| Crystal | Space group | Functional | Result |
|---|---|---|---|
| cesium titanium sulfide Cs$_{2}$TiS$_{6}$ | C2/c, no. 15 | r²SCAN+rVV10 | unit cell volume 1023 Å³; number of atoms in the cell 36; volume per atom 28.41 Å³ |
| Ga4AlP2N3 | Cm | SevenNet-0 (machine-learned potential) | volume of the unit cell 304.0 Å³; number of formula units Z 2 |
| tetragonal MoO$_{2}$ | - | SCAN+rVV10 | unit cell volume 68.21 Å³; number of formula units Z 2 |
| copper zinc gallium telluride CuZn$_{2}$GaTe$_{4}$ | I$\bar{4}$2m, no. 121 | r²SCAN+rVV10 | unit cell volume (16 atoms) 441.0 Å³; volume per atom 27.56 Å³ |
| intermetallic Ba$_{2}$AuZn$_{3}$ | Fmmm, no. 69 | DFT (r2SCAN) | unit cell volume (Z = 8) 1344 Å³ |
| C$_{4}$H$_{4}$O$_{4}$ | P2$_{1}$/c, no. 14 | r²SCAN+rVV10 | unit-cell volume 433.4 Å³; number of atoms in the cell 48; volume per atom 9.030 Å³ |
| Ca$_{2}$ClCs$_{2}$F$_{3}$H$_{2}$ | Fmmm, no. 69 | MS0 | conventional cell volume (Z = 4) 861.5 Å³ |
| AgSnSb2 | Cmmm | PET-MAD-S 1.6 (machine-learned potential) | volume of the unit cell 209.5 Å³; number of formula units Z 2 |